Computed values

1. Co1 Fe6 Ni3 in P4mm, No. 99: DFT-PBEsol volume of the conventional unit cell 108.4 Å³, number of atoms in the cell 10, volume per atom 10.84 Å³
2. Hf1 Ni2 Pd1 Si4 in Pm, No. 6: DFT-PBEsol volume of the conventional unit cell (Z = 1) 108.4 Å³, volume per atom 13.56 Å³